Simulation summary

Q: What does r2SCAN give for RhRuGdGe2 [I-4m2]?
A: The minimum Rh–Ge interatomic distance is 2.43 Å, the minimum Ru–Ge interatomic distance is 2.43 Å and the minimum Gd–Ge interatomic distance is 3.23 Å.

Task: estimate the r2SCAN result for GaRuCoNb [F-43m].
Answer: minimum Co–Ga interatomic distance 2.63 Å, minimum Nb–Co interatomic distance 2.63 Å and minimum Ru–Ga interatomic distance 2.63 Å

Q: What does r2SCAN give for YNa3F8 [Immm]?
A: The minimum Y–F interatomic distance is 2.26 Å and the minimum Na–F interatomic distance is 2.36 Å.

Task: estimate the r2SCAN result for Pd8Sn2B [Immm].
Answer: minimum Pd–B interatomic distance 2.09 Å and minimum Pd–Sn interatomic distance 2.78 Å

Task: estimate the r2SCAN result for Zn3CrTi4 [P4/mmm].
Answer: minimum Ti–Cr interatomic distance 2.62 Å and minimum Ti–Zn interatomic distance 2.72 Å

Task: estimate the r²SCAN+rVV10 result for Ta2CTe2 [P-3m1].
Answer: minimum Ta–C interatomic distance 2.26 Å and minimum Ta–Te interatomic distance 2.81 Å

Q: What does r2SCAN give for MgZn6Ga6 [P6/mmm]?
A: The nearest-neighbour Zn–Zn distance is 2.58 Å, the nearest-neighbour Ga–Ga distance is 2.64 Å, the minimum Zn–Ga interatomic distance is 2.74 Å and the minimum Mg–Ga interatomic distance is 2.98 Å.

Q: What does r2SCAN give for Sc2Ru5B2Sb [P4/mbm]?
A: The minimum Ru–B interatomic distance is 2.20 Å, the minimum Ru–Sb interatomic distance is 2.67 Å and the minimum Sc–B interatomic distance is 2.75 Å.